Calculated properties

At the revTPSS level, ScYO4 (Cm) shows a unit cell volume (12 atoms) of 142.2 Å³.
According to PBEsol, Hf₂NbCr₃N₆ (P3m1) has a cell volume of 117.6 Å³ and a number of atoms in the cell of 12.
According to SevenNet-l3i5 (machine-learned potential), ScInGaN3 (I4mm) has a volume of the unit cell (12 atoms) of 139.4 Å³.
According to vdW-DF-C09, Ag₄Cd₆Sr (P-6m2) has a volume of the conventional unit cell of 232.6 Å³ and a number of formula units Z of 1.
At the HSE06 level, TaNbAsP (Pc) shows a volume of the unit cell of 131.3 Å³, a number of formula units Z of 2 and a volume per atom of 16.41 Å³.
At the HSEsol level, double perovskite NbInCa₂O₆ shows a cell volume V of 242.8 Å³ and a number of formula units Z of 2.
At the r2SCAN level, molybdenum diarsenide (Cmc2₁) shows a unit-cell volume (Z = 4) of 205.0 Å³.
According to r2SCAN, Bi₂AuPd₉ (P4/mmm) has a unit cell volume (Z = 1) of 199.7 Å³ and a volume per atom of 16.64 Å³.
At the r2SCAN+rVV10 level, HfGe₄Bi₅ (P-3m1) shows a volume of the conventional unit cell (Z = 8) of 2244 Å³.
At the PET-OMAD-S+D3(BJ) (machine-learned potential) level, Al4Te2SeS (P3m1) shows a conventional cell volume of 201.6 Å³, a number of formula units Z of 1 and a volume per atom of 25.21 Å³.
At the MACE-MPA-0+D3(BJ) (machine-learned potential) level, Ti₂ZrBa₃O₉ (Amm2) shows a unit cell volume of 418.8 Å³ and a number of formula units Z of 2.
At the PBE level, BaAg2Pb (R-3m) shows a unit cell volume (hexagonal axes, Z = 3) of 374.5 Å³.
According to PBEsol, Sn₂K₂Se₅S (P1) has a unit-cell volume (10 atoms) of 304.4 Å³.
At the PBEsol+D3(BJ) level, rock-salt CsCl (Fm-3m) shows a unit cell volume (Z = 4) of 302.7 Å³.
According to PET-OMAD-S (machine-learned potential), Al₂GaInAsSb₃ (Pm) has a cell volume V of 228.1 Å³, a number of formula units Z of 1 and a volume per atom of 28.51 Å³.
At the SevenNet-0 (machine-learned potential) level, AgNaF₂ (Pmma) shows a volume of the unit cell of 118.4 Å³ and a number of formula units Z of 2.